First-principles data

LaMg3 [Fm-3m]; SCAN; volume of the unit cell 421.0 Å³; number of atoms in the cell 16
NiRu3Sb12 [R-3, No. 148]; r2SCAN+rVV10; volume of the unit cell (hexagonal axes) 1183 Å³; number of formula units Z 3
In2AlP3 [P63mc, No. 186]; PET-MAD-S 1.6+D3(BJ) (machine-learned potential); volume of the unit cell 283.0 Å³; number of atoms in the cell 12
Rb2W3O9(TeO3) [P31c, No. 159]; r2SCAN; volume of the unit cell (36 atoms) 566.3 Å³